DFT results

At the r2SCAN level, Ca₂AuGa₃ [Pmm2] shows a bulk modulus K of 55 GPa. According to PBEsol, Cd₂HgZnS₄ [Pmm2] has a bulk modulus K of 64 GPa. According to r2SCAN, Li3AgCl4 [Pmn21] has a bulk modulus K of 27 GPa. At the r2SCAN level, SrCa₂Ag [Cmcm] shows a bulk modulus K of 21 GPa. At the r2SCAN level, MgCu₄Ge [F4̄3m] shows a bulk modulus K of 117 GPa. According to r²SCAN+rVV10, BaSrAu₂Bi₂ [P3̄m1] has a bulk modulus K of 48 GPa. At the r2SCAN level, BeCo2O4 [Fd-3m] shows a bulk modulus K of 247 GPa. At the r²SCAN+rVV10 level, MnHf₈Te₆ [Pmmn] shows a bulk modulus K of 68 GPa. At the r²SCAN+U level, Y₃MoO₆ [R3̄] shows a bulk modulus K of 159 GPa. According to r²SCAN+U, MnTe₆O₁₃ [R3̄] has a bulk modulus K of 42 GPa. At the r²SCAN+rVV10 level, ScZrBi₂ [Pnnm] shows a bulk modulus K of 77 GPa. At the r2SCAN level, Ba₈Sr₂Ag [C2/m] shows a bulk modulus K of 10 GPa. At the r²SCAN+U level, ZnGaCrO4 [Imma] shows a bulk modulus K of 198 GPa. At the PBEsol level, Sr3IrC3P2N [Pm] shows a bulk modulus K of 32 GPa. At the r2SCAN level, AuSc₃O₆ [P1̄] shows a bulk modulus K of 181 GPa. At the r²SCAN+rVV10 level, C₁₃H₁₅AlN₂ [P1̄] shows a bulk modulus K of 11 GPa. At the r2SCAN level, MgMn₂SSe₂ [Imm2] (cell parameters taken from MgZn₂SSe₂) shows a bulk modulus K of 79 GPa. At the r2SCAN level, Zr₃Ni₄Bi₂Sb₂ [I4̄2m] shows a bulk modulus K of 110 GPa. At the PET-OMat-S (machine-learned potential) level, Ca₂MnNi₂ [C2/m] shows a bulk modulus K of 55 GPa. At the r2SCAN level, Ti3ON3 [I-43m] shows a bulk modulus K of 175 GPa. At the r2SCAN level, GdBiO₃ [R3̄] shows a bulk modulus K of 75 GPa. At the r²SCAN+rVV10 level, C₁₀H₇Cu₃I₂N₂S [C2/m] shows a bulk modulus K of 19 GPa. At the r2SCAN level, LaMg2Ni [Cmcm] shows a bulk modulus K of 53 GPa. According to PET-MAD-S 1.6 (machine-learned potential), Zn₄Pb₂Se₄TeS [Cm] has a bulk modulus K of 31 GPa.